With r²SCAN+D3(BJ), we obtain for TeOF2 [Pca2_1, No. 29] a conventional cell volume (Z = 4) of 257.7 Å³. Calculations on Mg3S2Se [Cc] with PBEsol yield a unit cell volume (Z = 4) of 568.7 Å³.